First-principles data

According to DFT-HSE06, Ba4PbTe5 (space group No. 139) has a unit cell volume (Z = 2) of 839.5 Å³ and a volume per atom of 41.97 Å³.
According to DFT-r2SCAN, Y3ThGe3 (space group No. 161) has a volume of the conventional unit cell (hexagonal axes, Z = 6) of 1067 Å³.
At the DFT-HSE06 level, silica (space group No. 74) shows a conventional cell volume (Z = 8) of 443.3 Å³ and a volume per atom of 18.47 Å³.
According to DFT-PBE, tantalum tetratelluride (space group No. 124) has a volume of the unit cell of 305.1 Å³ and a number of formula units Z of 2.
At the DFT-r2SCAN level, Zn5SSe2Te2 (space group No. 119) shows a unit cell volume of 485.3 Å³, a number of formula units Z of 2 and a volume per atom of 24.27 Å³.
According to MACE-MPA-0+D3(BJ) (machine-learned potential), WMoS3Te (space group P3m1) has a volume of the conventional unit cell (12 atoms) of 229.1 Å³.
According to DFT-PBEsol, HfZr2Pd2 (space group P4/nmm) has a unit cell volume (10 atoms) of 187.1 Å³ and a volume per atom of 18.71 Å³.
At the PET-MAD-S 1.6 (machine-learned potential) level, NbTiSi2 (space group P-6m2) shows a cell volume V (4 atoms) of 61.89 Å³.